Within r²SCAN+U+rVV10, K$_{2}$InVI$_{6}$ (R3) is found to have a ΔE$_{f}$ of -0.99 eV per atom.